## trigonal MnHgTe2 in #156
DFT (LDA) results
remark: not the ground state
magnetic moment per atom: 1.18 μ_B/atom